Simulation summary

At the r²SCAN+rVV10 level, NbSe3 (P21/m) shows an isochoric heat capacity (50 K) of 26.4 J/(mol K), an isochoric heat capacity (100 K) of 62.4 J/(mol K), an isochoric heat capacity (200 K) of 87.2 J/(mol K), an isochoric heat capacity (298 K) of 93.6 J/(mol K), an isochoric heat capacity (600 K) of 98.4 J/(mol K) and an isochoric heat capacity (1000 K) of 99.2 J/(mol K). At the DFT (r2SCAN) level, CdSeO3 (Pnma) shows an isochoric heat capacity (50 K) of 23.5 J/(mol K), an isochoric heat capacity (100 K) of 51.5 J/(mol K), an isochoric heat capacity (200 K) of 82.0 J/(mol K), an isochoric heat capacity (298 K) of 98.5 J/(mol K), an isochoric heat capacity (600 K) of 116.0 J/(mol K) and an isochoric heat capacity (1000 K) of 121.5 J/(mol K). At the r²SCAN+rVV10 level, tetragonal AgAl$_5$Te$_8$ (P-42m) shows an isochoric heat capacity (50 K) of 141 J/(mol K), an isochoric heat capacity (100 K) of 227 J/(mol K), an isochoric heat capacity (200 K) of 302 J/(mol K), an isochoric heat capacity (298 K) of 326 J/(mol K), an isochoric heat capacity (600 K) of 343 J/(mol K) and an isochoric heat capacity (1000 K) of 347 J/(mol K). At the r²SCAN+U+rVV10 level, orthorhombic Cs$_2$CoCl$_4$ (Pnma) shows an isochoric heat capacity (50 K) of 93.8 J/(mol K), an isochoric heat capacity (100 K) of 133.0 J/(mol K), an isochoric heat capacity (200 K) of 158.9 J/(mol K), an isochoric heat capacity (298 K) of 166.6 J/(mol K), an isochoric heat capacity (600 K) of 172.9 J/(mol K) and an isochoric heat capacity (1000 K) of 173.6 J/(mol K). According to r²SCAN+rVV10, hexagonal C$_6$H$_9$N$_3$S$_3$ (P6$_3$/m) has an isochoric heat capacity (50 K) of 52 J/(mol K), an isochoric heat capacity (100 K) of 109 J/(mol K), an isochoric heat capacity (200 K) of 172 J/(mol K), an isochoric heat capacity (298 K) of 223 J/(mol K), an isochoric heat capacity (600 K) of 338 J/(mol K) and an isochoric heat capacity (1000 K) of 416 J/(mol K). According to r²SCAN+rVV10, monoclinic Sr$_4$PbI$_4$ (C2/m) has an isochoric heat capacity (50 K) of 146.7 J/(mol K), an isochoric heat capacity (100 K) of 198.9 J/(mol K), an isochoric heat capacity (200 K) of 217.8 J/(mol K), an isochoric heat capacity (298 K) of 221.4 J/(mol K), an isochoric heat capacity (600 K) of 224.1 J/(mol K) and an isochoric heat capacity (1000 K) of 224.1 J/(mol K). At the DFT (r2SCAN) level, L12 Pt$_3$Ag (Pm-3m) shows an isochoric heat capacity (50 K) of 43.2 J/(mol K), an isochoric heat capacity (100 K) of 76.8 J/(mol K), an isochoric heat capacity (200 K) of 93.2 J/(mol K), an isochoric heat capacity (298 K) of 96.8 J/(mol K), an isochoric heat capacity (600 K) of 98.8 J/(mol K) and an isochoric heat capacity (1000 K) of 99.6 J/(mol K). At the DFT (r2SCAN) level, orthorhombic MgGeO$_3$ (Pbca) shows an isochoric heat capacity (50 K) of 8.0 J/(mol K), an isochoric heat capacity (100 K) of 30.5 J/(mol K), an isochoric heat capacity (200 K) of 68.0 J/(mol K), an isochoric heat capacity (298 K) of 89.0 J/(mol K), an isochoric heat capacity (600 K) of 112.5 J/(mol K) and an isochoric heat capacity (1000 K) of 120.0 J/(mol K). According to DFT (r2SCAN), CaNbF6 (C2/m) has an isochoric heat capacity (50 K) of 51.2 J/(mol K), an isochoric heat capacity (100 K) of 102.4 J/(mol K), an isochoric heat capacity (200 K) of 152.8 J/(mol K), an isochoric heat capacity (298 K) of 172.8 J/(mol K), an isochoric heat capacity (600 K) of 192.0 J/(mol K) and an isochoric heat capacity (1000 K) of 196.8 J/(mol K). At the DFT (r2SCAN) level, orthorhombic Tb$_2$Ni$_2$Al (Immm) shows an isochoric heat capacity (50 K) of 47.5 J/(mol K), an isochoric heat capacity (100 K) of 88.0 J/(mol K), an isochoric heat capacity (200 K) of 112.5 J/(mol K), an isochoric heat capacity (298 K) of 119.0 J/(mol K), an isochoric heat capacity (600 K) of 123.0 J/(mol K) and an isochoric heat capacity (1000 K) of 124.0 J/(mol K). According to r²SCAN+rVV10, mixed-valence perovskite CsAuCl$_3$ has an isochoric heat capacity (50 K) of 65.0 J/(mol K), an isochoric heat capacity (100 K) of 94.0 J/(mol K), an isochoric heat capacity (200 K) of 113.5 J/(mol K), an isochoric heat capacity (298 K) of 119.0 J/(mol K), an isochoric heat capacity (600 K) of 123.0 J/(mol K) and an isochoric heat capacity (1000 K) of 124.0 J/(mol K). At the r²SCAN+rVV10 level, orthorhombic GaSCl (Pmn2$_1$) shows an isochoric heat capacity (50 K) of 21.9 J/(mol K), an isochoric heat capacity (100 K) of 40.2 J/(mol K), an isochoric heat capacity (200 K) of 59.7 J/(mol K), an isochoric heat capacity (298 K) of 66.9 J/(mol K), an isochoric heat capacity (600 K) of 72.6 J/(mol K) and an isochoric heat capacity (1000 K) of 74.1 J/(mol K).